DFT results

Pb$_{2}$OSe in Pnma, No. 62 / r²SCAN / volume of the conventional unit cell: 405.8 Å³ / number of atoms in the cell: 16
MoSSe in Pnma, No. 62 / r²SCAN / unit-cell volume (12 atoms): 212.7 Å³
CaLaTeSe in R3m / GGA-PBEsol / cell volume V (hexagonal axes, Z = 3): 346.0 Å³ / volume per atom: 28.83 Å³
PuNp$_{3}$Tl$_{4}$Te$_{8}$ in R$\bar{3}$m, No. 166 / r2SCAN+rVV10 / unit cell volume (hexagonal axes, 48 atoms): 1715 Å³ / volume per atom: 35.73 Å³
Al$_{2}$GaBN$_{4}$ in P$\bar{6}$m2, No. 187 / MACE-MPA-0+D3(BJ) (machine-learned potential) (remark: doubtful: it relaxed to a cell whose proportions differ from the given one's by over 8%) / unit cell volume: 87.37 Å³ / number of atoms in the cell: 8
IrGeAs in Pmn2$_{1}$, No. 31 / r²SCAN / unit cell volume: 102.4 Å³ / number of formula units Z: 2 / volume per atom: 17.06 Å³
TiBe12 in I4/mmm / PBE+D3 / unit cell volume (26 atoms): 210.1 Å³ / volume per atom: 8.080 Å³
PaKO$_{3}$ in Fd$\bar{3}$m, No. 227 / r²SCAN / unit cell volume (80 atoms): 1496 Å³
rhodium vanadate (RhVO$_{4}$) in Cmcm, No. 63 / r²SCAN / cell volume V (24 atoms): 288.2 Å³
Ac$_{3}$S$_{4}$ in I$\bar{4}$3d, No. 220 / r²SCAN / volume of the conventional unit cell (Z = 4): 741.2 Å³ / volume per atom: 26.47 Å³
Zn$_{2}$MgSSe$_{2}$ in Cm, No. 8 / r2SCAN+D3(BJ)-ATM / unit cell volume: 269.4 Å³ / number of atoms in the cell: 12 / volume per atom: 22.45 Å³
Ga$_{2}$CaGeO$_{6}$ in P2$_{1}$/c, No. 14 / r²SCAN / conventional cell volume (Z = 4): 463.6 Å³
bismuth telluride (Bi$_{2}$Te$_{3}$) in C2/m, No. 12 / r2SCAN+rVV10 / volume of the conventional unit cell (20 atoms): 693.4 Å³
arsenic monosulfide (AsS) in P2$_{1}$2$_{1}$2$_{1}$, No. 19 / r2SCAN+rVV10 / volume of the conventional unit cell (Z = 8): 442.6 Å³
silver gallium sulfide (AgGaS$_{2}$) in P$\bar{4}$m2, No. 115 / r²SCAN / unit cell volume: 85.64 Å³ / number of formula units Z: 1
Sn$_{3}$Sc$_{3}$Si$_{2}$ in P$\bar{6}$2m, No. 189 / PET-OMAD-S (machine-learned potential) / conventional cell volume (Z = 1): 163.9 Å³
BiSnAu$_{2}$ in Cm, No. 8 / PET-OMat-S (machine-learned potential) / cell volume V: 803.2 Å³ / number of formula units Z: 8
calcium metatantalate (CaTa$_{2}$O$_{6}$) in C2/m, No. 12 / vdW-DF2 / unit-cell volume (Z = 2): 263.8 Å³
Al$_{10}$Fe$_{21}$Ta$_{9}$ in P4/m, No. 83 / r²SCAN / conventional cell volume: 499.2 Å³ / number of formula units Z: 1 / volume per atom: 12.48 Å³
Co$_{8}$WMoTa$_{2}$ in P$\bar{4}$m2, No. 115 / SevenNet-0 (machine-learned potential) / volume of the unit cell: 149.0 Å³ / number of atoms in the cell: 12 / volume per atom: 12.42 Å³
RhYP in P6$_{3}$/mmc, No. 194 / r²SCAN / conventional cell volume: 111.3 Å³ / number of atoms in the cell: 6
V$_{3}$AsN in Cmcm, No. 63 / r²SCAN / cell volume V: 242.6 Å³ / number of atoms in the cell: 20 / volume per atom: 12.13 Å³
Sn$_{2}$CuNi$_{4}$Sb in I4/mmm, No. 139 / HISS / unit-cell volume (Z = 2): 260.3 Å³ / volume per atom: 16.27 Å³
beryllium silicon nitride (BeSiN$_{2}$) in P2/m, No. 10 / GGA-PBE / volume of the unit cell: 61.44 Å³ / number of atoms in the cell: 8
H$_{2}$PO$_{2}$Cl in P1, No. 1 / r2SCAN+D4 / cell volume: 181.3 Å³ / number of formula units Z: 2
PdNi$_{3}$PtLa in Imma, No. 74 / r2SCAN+rVV10 / unit-cell volume (Z = 4): 373.8 Å³ / volume per atom: 15.57 Å³
YGa$_{2}$BN$_{4}$ in Pm, No. 6 / SevenNet-l3i5 (machine-learned potential) / unit-cell volume (8 atoms): 95.22 Å³
TiYSi in P4/nmm, No. 129 / MACE-MPA-0 (machine-learned potential) / cell volume V: 121.8 Å³ / number of atoms in the cell: 6
stibnite Sb2S3 in Pnma / r2SCAN-L / cell volume V: 520.0 Å³ / number of atoms in the cell: 20 / volume per atom: 26.00 Å³
PtSSe in P21/m / r2SCAN+D3(BJ) / cell volume V (Z = 2): 119.5 Å³
Cd$_{2}$ZnIr$_{3}$Sr$_{6}$ in Cm, No. 8 / HSE / conventional cell volume (24 atoms): 845.1 Å³
C$_{6}$Cl$_{4}$BrNO in P2$_{1}$, No. 4 / r2SCAN+D3(BJ)-ATM / unit cell volume: 462.1 Å³ / number of atoms in the cell: 26